Computed values

Ga3AlN2P2 in Cmm2 | GGA-PBEsol | lowest optical phonon frequency at Γ (imaginary shown as negative) 121.0 1/cm
Ni3S in #63 | MACE-MPA-0 (machine-learned potential) (remark: doubtful: it relaxed to a cell whose proportions differ from the given one's by over 8%) | lowest optical phonon frequency at Γ (imaginary shown as negative) 65.97 1/cm
magnesium metavanadate (MgV2O6) in #12, (001) in-plane biaxial strain of -1.6% | GGA-PBEsol (remark: doubtful: this method may have relaxed the cell to another structure than the given one) | lowest optical phonon frequency at Γ (imaginary shown as negative) 98.81 1/cm | average high-frequency dielectric constant 4.147
SeSnTe in #164, (0001) in-plane biaxial strain of -1.5% | rVV10 | lowest optical phonon frequency at Γ (imaginary shown as negative) 29.60 1/cm
BaHg2 in Imma | HSE06 hybrid DFT | lowest optical phonon frequency at Γ (imaginary shown as negative) 13.34 1/cm
Al3GaN5Y in #44 | GGA-PBEsol | lowest optical phonon frequency at Γ (imaginary shown as negative) 87.43 1/cm | average high-frequency dielectric constant 5.697 | direction-averaged n(0) 2.387
MoPtRhW in #47 | MACE-MPA-0 (machine-learned potential) | lowest optical phonon frequency at Γ (imaginary shown as negative) 91.76 1/cm
scandium oxysulphide (Sc2O2S) in #164 | r2SCAN meta-GGA | lowest optical phonon frequency at Γ (imaginary shown as negative) 196.6 1/cm | mean phonon thermal conductivity κ_ph at a temperature of 300 K 15.29 W m⁻¹ K⁻¹ | phonon thermal conductivity κ_ph in the plane normal to c at room temperature 16.95 W m⁻¹ K⁻¹ | κ_L along the c axis at room temperature 11.97 W m⁻¹ K⁻¹ | directionally averaged lattice thermal conductivity at room temperature without isotope scattering 15.43 W m⁻¹ K⁻¹
Ga3In2P4Sb in #160, (0001) in-plane biaxial strain of +1.6% | PET-MAD-S 1.6 (machine-learned potential) | lowest optical phonon frequency at Γ (imaginary shown as negative) 39.30 1/cm
In3Zr in #139, (001) in-plane biaxial strain of -1.2% | DFT-LDA | lowest optical phonon frequency at Γ (imaginary shown as negative) 77.40 1/cm
WRh in P4/mmm | GGA-PBEsol | lowest optical phonon frequency at Γ (imaginary shown as negative) 142.3 1/cm | phonon-limited basal-plane resistivity at room temperature 6.743 μΩ-cm | phonon resistivity ρ_ph parallel to c at room temperature 6.934 μΩ-cm | dimensionless electron–phonon coupling λ_el-ph 0.330 | electronic MFP λ_e (T = 300 K) 13.18 nm
ferroelectric orthorhombic zirconium oxide, applied [001]–[010] shear of +2.4% | GGA-PBEsol | lowest optical phonon frequency at Γ (imaginary shown as negative) 121.8 1/cm | average high-frequency dielectric constant 5.523 | direction-averaged n(0) 2.350 [observed: unstrained ZrO2 (phase not stated): electronic permittivity 4.8 (refractive index squared), refractive index 2.19 (average index)]
Mg2AgInS4 in I-42m | r²SCAN+D4 | lowest optical phonon frequency at Γ (imaginary shown as negative) 58.21 1/cm | average high-frequency dielectric constant 4.833 | direction-averaged n(0) 2.198 | optical anisotropy Δn (n_e − n_o) -0.032
Sc4As3S in Cmmm, +2% biaxial strain in the (001) plane | GGA-PBEsol | lowest optical phonon frequency at Γ (imaginary shown as negative) 109.4 1/cm
SeO2 in Fdd2 | PET-OMAD-S (machine-learned potential) | lowest optical phonon frequency at Γ (imaginary shown as negative) 38.46 1/cm
Ba4C2CuLiO10 in #121, +0.75% axial strain in the [100] direction | r2SCAN meta-GGA | lowest optical phonon frequency at Γ (imaginary shown as negative) 60.90 1/cm
KRhTe2 in #164 | GGA-PBEsol | lowest optical phonon frequency at Γ (imaginary shown as negative) 89.04 1/cm | mean phonon thermal conductivity κ_ph at a temperature of 300 K 4.590 W m⁻¹ K⁻¹ | phonon thermal conductivity κ_ph in the plane normal to c at room temperature 6.005 W m⁻¹ K⁻¹ | κ_L along the c axis at room temperature 1.760 W m⁻¹ K⁻¹ | directionally averaged lattice thermal conductivity at room temperature without isotope scattering 4.664 W m⁻¹ K⁻¹
Cd2Cl2F4InTl in #107, pressurized to 1 GPa | GGA-PBEsol | lowest optical phonon frequency at Γ (imaginary shown as negative) 44.64 1/cm | average high-frequency dielectric constant 3.838 | direction-averaged n(0) 1.959
NbTiZn2 in #123 | HSE12 | lowest optical phonon frequency at Γ (imaginary shown as negative) 166.0 1/cm
Cd2HgMgTe4 in #25 | r2SCAN meta-GGA | lowest optical phonon frequency at Γ (imaginary shown as negative) 23.61 1/cm
Sr3PbSe4 in P4/mmm, +1% biaxial strain in the (001) plane, other dimensions held | GGA-PBEsol | lowest optical phonon frequency at Γ (imaginary shown as negative) 27.76 1/cm
barium zinc oxide (BaZnO2) in #63, +2% (010) biaxial strain, out-of-plane dimension fixed | r2SCAN meta-GGA | lowest optical phonon frequency at Γ (imaginary shown as negative) 73.50 1/cm | average high-frequency dielectric constant 4.120 | direction-averaged n(0) 2.030
AuCu3Pd in #15 | GGA-PBEsol | lowest optical phonon frequency at Γ (imaginary shown as negative) 40.02 1/cm
Ga2AlSb2As in Imm2 | r2SCAN meta-GGA | lowest optical phonon frequency at Γ (imaginary shown as negative) 62.02 1/cm | mean phonon thermal conductivity κ_ph at a temperature of 300 K 28.42 W m⁻¹ K⁻¹ | directionally averaged lattice thermal conductivity at room temperature without isotope scattering 28.93 W m⁻¹ K⁻¹